Calculated properties

Compound, Space group, Method, Remark, Result
Na1 Sb1, "P21/c, #14", HSE06 + spin-orbit coupling, -, "thermopower S (undoped, best-conducting direction, 600 K) -443 uV/K; thermopower S (undoped, best-conducting direction, 900 K) -267 uV/K; Seebeck coeff. (intrinsic, 2nd most conductive direction, 600 K) -308 uV/K; Seebeck coeff. (intrinsic, 2nd most conductive direction, 900 K) -279 uV/K; S (undoped, third-best conducting axis, 600 K) -165 uV/K; S (undoped, third-best conducting axis, 900 K) -107 uV/K"
Au1 Rh1 S2, "R-3m, #166", r2SCAN + spin-orbit coupling, "The undoped crystal's own electrons and holes change the coefficient by 10 μV/K or more up to 10¹⁸ per cm³ at 600 K and up to 10¹⁹ at 900 K, and the second set's often at heavier doping and lower temperature too. Those values, of which some even have their sign reversed, hang on the gap, and on giving electrons and holes the same relaxation time. r2SCAN usually makes a gap too narrow. HSE06 gives these bands a gap of 1.53 eV", Seebeck coefficient along a at zero doping and T = 600 K -520 uV/K; Seebeck coefficient along a at zero doping and T = 900 K -351 uV/K; undoped c-axis Seebeck coefficient at 600 K -331 uV/K; undoped c-axis Seebeck coefficient at 900 K -227 uV/K
FeGeSe, P21/c, r2SCAN + spin-orbit coupling, "The undoped crystal's own electrons and holes change the coefficient by 10 μV/K or more up to 10²⁰ per cm³ at 600 K and up to 10²⁰ at 900 K, and the second set's often at heavier doping and lower temperature too. Those values, of which some even have their sign reversed, hang on the gap, and on giving electrons and holes the same relaxation time. r2SCAN usually makes a gap too narrow", "S (undoped, third-best conducting axis, 300 K) -19 uV/K; S (undoped, third-best conducting axis, 600 K) -30 uV/K; S (undoped, third-best conducting axis, 900 K) -23 uV/K"
Ge4 Se3 Te1, "R3m, #160", r2SCAN + spin-orbit coupling, "The undoped crystal's own electrons and holes change the coefficient by 10 μV/K or more up to 10¹⁸ per cm³ at 300 K, up to 10¹⁹ at 600 K and up to 10²⁰ at 900 K, and the second set's often at heavier doping and lower temperature too. Those values hang on the gap, and on giving electrons and holes the same relaxation time. r2SCAN usually makes a gap too narrow. HSE06 gives these bands a gap of 0.21 eV", Seebeck coefficient along a at zero doping and T = 300 K 55 uV/K; Seebeck coefficient along a at zero doping and T = 600 K 61 uV/K; Seebeck coefficient along a at zero doping and T = 900 K 56 uV/K; undoped c-axis Seebeck coefficient at 300 K -169 uV/K; undoped c-axis Seebeck coefficient at 600 K -136 uV/K; undoped c-axis Seebeck coefficient at 900 K -107 uV/K
Hg2CdTeSe2, Cmc21, HSE06 + spin-orbit coupling, -, Seebeck coefficient at zero doping and T = 300 K -433 uV/K; Seebeck coefficient at zero doping and T = 600 K -218 uV/K; Seebeck coefficient at zero doping and T = 900 K -157 uV/K
In3 Se8 Y3 Zr1, "R-3m, #166", r2SCAN + spin-orbit coupling, "The undoped crystal's own electrons and holes change the coefficient by 10 μV/K or more up to 10¹⁸ per cm³ at 300 K, up to 10¹⁹ at 600 K and up to 10¹⁹ at 900 K, and the second set's often at heavier doping and lower temperature too. Those values hang on the gap, and on giving electrons and holes the same relaxation time. r2SCAN usually makes a gap too narrow. HSE06 gives these bands a gap of 0.48 eV", Seebeck coefficient at zero doping and T = 300 K 180 uV/K; Seebeck coefficient at zero doping and T = 600 K 117 uV/K; Seebeck coefficient at zero doping and T = 900 K 99 uV/K
Pb1 Se3, "P21/m, #11", HSE06 + spin-orbit coupling, -, "thermopower S (undoped, best-conducting direction, 300 K) 594 uV/K; thermopower S (undoped, best-conducting direction, 600 K) 456 uV/K; thermopower S (undoped, best-conducting direction, 900 K) 382 uV/K; Seebeck coeff. (intrinsic, 2nd most conductive direction, 300 K) -418 uV/K; Seebeck coeff. (intrinsic, 2nd most conductive direction, 600 K) -268 uV/K; Seebeck coeff. (intrinsic, 2nd most conductive direction, 900 K) -215 uV/K"
orthorhombic BaPbO3, -, r2SCAN + spin-orbit coupling, "The undoped crystal's own electrons and holes change the coefficient by 10 μV/K or more up to 10¹⁸ per cm³ at 300 K, up to 10²⁰ at 600 K and up to 10²⁰ at 900 K, and the second set's often at heavier doping and lower temperature too. Those values, of which some even have their sign reversed, hang on the gap, and on giving electrons and holes the same relaxation time. r2SCAN usually makes a gap too narrow. HSE06 gives these bands a gap of 0.49 eV", undoped c-axis Seebeck coefficient at 300 K -72 uV/K; undoped c-axis Seebeck coefficient at 600 K -73 uV/K; undoped c-axis Seebeck coefficient at 900 K -79 uV/K
Ag1 F4 Rh1, "P21/c, #14", r2SCAN + spin-orbit coupling, "The undoped crystal's own electrons and holes change the coefficient by 10 μV/K or more up to 10¹⁸ per cm³ at 600 K and up to 10¹⁹ at 900 K, and the second set's often at heavier doping and lower temperature too. Those values hang on the gap, and on giving electrons and holes the same relaxation time. r2SCAN usually makes a gap too narrow. HSE06 gives these bands a gap of 2.27 eV", "thermopower S (undoped, best-conducting direction, 600 K) 424 uV/K; thermopower S (undoped, best-conducting direction, 900 K) 202 uV/K; Seebeck coeff. (intrinsic, 2nd most conductive direction, 600 K) -182 uV/K; Seebeck coeff. (intrinsic, 2nd most conductive direction, 900 K) -179 uV/K; S (undoped, third-best conducting axis, 600 K) 57 uV/K; S (undoped, third-best conducting axis, 900 K) 119 uV/K"
Ga2 Se5, "I4/m, #87", r2SCAN + spin-orbit coupling, -, Seebeck coefficient along a at zero doping and T = 900 K -238 uV/K; undoped c-axis Seebeck coefficient at 900 K -714 uV/K
BaPdTe, I41md, HSE06 + spin-orbit coupling, -, undoped c-axis Seebeck coefficient at 600 K 844 uV/K; undoped c-axis Seebeck coefficient at 900 K 523 uV/K
Ge1 Ru1 Ti1, "Ima2, #46", r2SCAN + spin-orbit coupling, "The undoped crystal's own electrons and holes change the coefficient by 10 μV/K or more up to 10²¹ per cm³ at 300 K, up to 10²¹ at 600 K and up to 10²¹ at 900 K, and the second set's often at heavier doping and lower temperature too. Those values, of which some even have their sign reversed, hang on the overlap, and on giving electrons and holes the same relaxation time. HSE06 gives these bands no gap", "Seebeck coefficient along a at zero doping and T = 300 K -5 uV/K; Seebeck coefficient along a at zero doping and T = 600 K -12 uV/K; Seebeck coefficient along a at zero doping and T = 900 K -18 uV/K; b-axis Seebeck coefficient α_b (undoped, T = 300 K) -2 uV/K; b-axis Seebeck coefficient α_b (undoped, T = 600 K) -1 uV/K; b-axis Seebeck coefficient α_b (undoped, T = 900 K) -2 uV/K"
InSe3, P1, r2SCAN + spin-orbit coupling, "The undoped crystal's own electrons and holes change the coefficient by 10 μV/K or more up to 10¹⁹ per cm³ at 900 K, and the second set's often at heavier doping and lower temperature too. Those values, of which some even have their sign reversed, hang on the gap, and on giving electrons and holes the same relaxation time. r2SCAN usually makes a gap too narrow. HSE06 gives these bands a gap of 1.38 eV", Seebeck coefficient at zero doping and T = 600 K -511 uV/K; Seebeck coefficient at zero doping and T = 900 K -358 uV/K
SiP, R-3m, r2SCAN + spin-orbit coupling, "The undoped crystal's own electrons and holes change the coefficient by 10 μV/K or more up to 10¹⁸ per cm³ at 600 K and up to 10¹⁹ at 900 K, and the second set's often at heavier doping and lower temperature too. Those values hang on the gap, and on giving electrons and holes the same relaxation time. r2SCAN usually makes a gap too narrow. HSE06 gives these bands a gap of 1.09 eV", Seebeck coefficient at zero doping and T = 600 K -80 uV/K; Seebeck coefficient at zero doping and T = 900 K -90 uV/K
Cu1 S3 Sn1 Y1, "P21/m, #11", r2SCAN + spin-orbit coupling, -, Seebeck coefficient at zero doping and T = 900 K -344 uV/K
BaAgBi, P63/mmc, r2SCAN + spin-orbit coupling, "The undoped crystal's own electrons and holes change the coefficient by 10 μV/K or more up to 10¹⁹ per cm³ at 300 K, up to 10¹⁹ at 600 K and up to 10²⁰ at 900 K, and the second set's often at heavier doping and lower temperature too. Those values, of which some even have their sign reversed, hang on the overlap, and on giving electrons and holes the same relaxation time. r2SCAN can close a real gap", Seebeck coefficient at zero doping and T = 300 K -23 uV/K; Seebeck coefficient at zero doping and T = 600 K -46 uV/K; Seebeck coefficient at zero doping and T = 900 K -53 uV/K
Sb1 Sc1 Te3, "Pnma, #62", HSE06 + spin-orbit coupling, -, "Seebeck coefficient along a at zero doping and T = 600 K 201 uV/K; Seebeck coefficient along a at zero doping and T = 900 K 86 uV/K; b-axis Seebeck coefficient α_b (undoped, T = 600 K) -257 uV/K; b-axis Seebeck coefficient α_b (undoped, T = 900 K) -145 uV/K; undoped c-axis Seebeck coefficient at 900 K -94 uV/K"
Ca1 P4 Sr2, "Fdd2, #43", HSE06 + spin-orbit coupling, -, "Seebeck coefficient along a at zero doping and T = 900 K 233 uV/K; b-axis Seebeck coefficient α_b (undoped, T = 900 K) -664 uV/K; undoped c-axis Seebeck coefficient at 900 K -455 uV/K"
YbZnSn, P63mc, r2SCAN + spin-orbit coupling, "The undoped crystal's own electrons and holes change the coefficient by 10 μV/K or more up to 10²¹ per cm³ at 300 K, up to 10²¹ at 600 K and up to 10²¹ at 900 K, and the second set's often at heavier doping and lower temperature too. Those values, of which some even have their sign reversed, hang on the overlap, and on giving electrons and holes the same relaxation time. r2SCAN can close a real gap", Seebeck coefficient at zero doping and T = 300 K -58 uV/K; Seebeck coefficient at zero doping and T = 600 K -68 uV/K; Seebeck coefficient at zero doping and T = 900 K -67 uV/K
Hg1 Se2 Zn1, "I-42d, #122", HSE06 + spin-orbit coupling, -, Seebeck coefficient at zero doping and T = 600 K -591 uV/K; Seebeck coefficient at zero doping and T = 900 K -385 uV/K
As1 Mg1 P1 Sr2, "Cmc21, #36", r2SCAN + spin-orbit coupling, -, "Seebeck coefficient along a at zero doping and T = 900 K -398 uV/K; b-axis Seebeck coefficient α_b (undoped, T = 900 K) -262 uV/K; undoped c-axis Seebeck coefficient at 900 K -394 uV/K"
As2 S2 Se1, "R-3m, #166", r2SCAN + spin-orbit coupling, "The undoped crystal's own electrons and holes change the coefficient by 10 μV/K or more up to 10¹⁹ per cm³ at 900 K, and the second set's often at heavier doping and lower temperature too. Those values hang on the gap, and on giving electrons and holes the same relaxation time. r2SCAN usually makes a gap too narrow. HSE06 gives these bands a gap of 1.16 eV", Seebeck coefficient along a at zero doping and T = 600 K -292 uV/K; Seebeck coefficient along a at zero doping and T = 900 K -183 uV/K; undoped c-axis Seebeck coefficient at 600 K 556 uV/K; undoped c-axis Seebeck coefficient at 900 K 289 uV/K
C20H12FeN8Pt, "P-1, #2", r2SCAN + spin-orbit coupling, -, Seebeck coefficient at zero doping and T = 900 K 828 uV/K
Au1 Sc1 Se3 Sr1, "P21/m, #11", r2SCAN + spin-orbit coupling, "The undoped crystal's own electrons and holes change the coefficient by 10 μV/K or more up to 10¹⁹ per cm³ at 300 K, up to 10²⁰ at 600 K and up to 10²⁰ at 900 K, and the second set's often at heavier doping and lower temperature too. Those values, of which some even have their sign reversed, hang on the gap, and on giving electrons and holes the same relaxation time. r2SCAN usually makes a gap too narrow. HSE06 gives these bands a gap of 0.50 eV", Seebeck coefficient at zero doping and T = 300 K -4 uV/K; Seebeck coefficient at zero doping and T = 600 K -11 uV/K; Seebeck coefficient at zero doping and T = 900 K -19 uV/K
wurtzite GeSi, "P63mc, #186", r2SCAN + spin-orbit coupling, "The undoped crystal's own electrons and holes change the coefficient by 10 μV/K or more up to 10¹⁸ per cm³ at 600 K and up to 10¹⁹ at 900 K, and the second set's often at heavier doping and lower temperature too. Those values, of which some even have their sign reversed, hang on the gap, and on giving electrons and holes the same relaxation time. r2SCAN usually makes a gap too narrow. HSE06 gives these bands a gap of 0.91 eV", Seebeck coefficient at zero doping and T = 600 K -221 uV/K; Seebeck coefficient at zero doping and T = 900 K -185 uV/K
Rh1 Si3 Tb1, "I4mm, #107", HSE06, -, Seebeck coefficient at zero doping and T = 300 K 2 uV/K; Seebeck coefficient at zero doping and T = 600 K 3 uV/K; Seebeck coefficient at zero doping and T = 900 K 4 uV/K
B1 Dy1 Pt3, "P4mm, #99", HSE06, -, Seebeck coefficient along a at zero doping and T = 300 K 4 uV/K; Seebeck coefficient along a at zero doping and T = 600 K 6 uV/K; Seebeck coefficient along a at zero doping and T = 900 K 8 uV/K; undoped c-axis Seebeck coefficient at 300 K -1 uV/K; undoped c-axis Seebeck coefficient at 600 K -3 uV/K; undoped c-axis Seebeck coefficient at 900 K -5 uV/K
Ba1 Si1, "Cmcm, #63", r2SCAN + spin-orbit coupling, "The undoped crystal's own electrons and holes change the coefficient by 10 μV/K or more up to 10²⁰ per cm³ at 300 K, up to 10²⁰ at 600 K and up to 10²¹ at 900 K, and the second set's often at heavier doping and lower temperature too. Those values, of which some even have their sign reversed, hang on the overlap, and on giving electrons and holes the same relaxation time. r2SCAN can close a real gap. HSE06 gives these bands no gap", "Seebeck coefficient along a at zero doping and T = 300 K -1 uV/K; Seebeck coefficient along a at zero doping and T = 600 K 0 uV/K; Seebeck coefficient along a at zero doping and T = 900 K -4 uV/K; b-axis Seebeck coefficient α_b (undoped, T = 300 K) -41 uV/K; b-axis Seebeck coefficient α_b (undoped, T = 600 K) -81 uV/K; b-axis Seebeck coefficient α_b (undoped, T = 900 K) -112 uV/K"
Th2Re2Si2C, C2/m, r2SCAN + spin-orbit coupling, "The undoped crystal's own electrons and holes change the coefficient by 10 μV/K or more up to 10²¹ per cm³ at 300 K, up to 10²¹ at 600 K and up to 10²¹ at 900 K, and the second set's often at heavier doping and lower temperature too. Those values, of which some even have their sign reversed, hang on the overlap, and on giving electrons and holes the same relaxation time. r2SCAN can close a real gap. HSE06 gives these bands no gap", "thermopower S (undoped, best-conducting direction, 300 K) -15 uV/K; thermopower S (undoped, best-conducting direction, 600 K) -17 uV/K; thermopower S (undoped, best-conducting direction, 900 K) -20 uV/K; Seebeck coeff. (intrinsic, 2nd most conductive direction, 300 K) -25 uV/K; Seebeck coeff. (intrinsic, 2nd most conductive direction, 600 K) -42 uV/K; Seebeck coeff. (intrinsic, 2nd most conductive direction, 900 K) -48 uV/K"
Mo1 Se16 W7, "P-6m2, #187", r2SCAN + spin-orbit coupling, "The undoped crystal's own electrons and holes change the coefficient by 10 μV/K or more up to 10¹⁸ per cm³ at 900 K, and the second set's often at heavier doping and lower temperature too. Those values hang on the gap, and on giving electrons and holes the same relaxation time. r2SCAN usually makes a gap too narrow. HSE06 gives these bands a gap of 1.40 eV", undoped c-axis Seebeck coefficient at 600 K -332 uV/K; undoped c-axis Seebeck coefficient at 900 K -228 uV/K
Hf2 N2 S1, "P-3m1, #164", r2SCAN + spin-orbit coupling, -, Seebeck coefficient at zero doping and T = 600 K -93 uV/K; Seebeck coefficient at zero doping and T = 900 K -103 uV/K
O2 Pb1 Pd1, "Imma, #74", r2SCAN + spin-orbit coupling, "The undoped crystal's own electrons and holes change the coefficient by 10 μV/K or more up to 10¹⁹ per cm³ at 300 K, up to 10²⁰ at 600 K and up to 10²⁰ at 900 K, and the second set's often at heavier doping and lower temperature too. Those values hang on the overlap, and on giving electrons and holes the same relaxation time. r2SCAN can close a real gap. HSE06 gives these bands a gap of 0.94 eV", undoped c-axis Seebeck coefficient at 300 K 28 uV/K; undoped c-axis Seebeck coefficient at 600 K 18 uV/K; undoped c-axis Seebeck coefficient at 900 K 15 uV/K